Mn₁₁Pd₂₁ intermetallic (No. 123) was studied in r2SCAN, where its magnetisation μ_0M computed with the r²SCAN functional equals 0.53 T, its anisotropy field μ0H_A (self-consistent r2SCAN) equals -2.4 T, its upper bound on (BH)_max from self-consistent r2SCAN equals 0 kJ/m³ and its self-consistent r2SCAN magnetic hardness parameter equals 0.00.
YMn2Si2 (I4/mmm) was studied in r2SCAN, where its magnetisation μ_0M computed with the r²SCAN functional equals 0.00 T.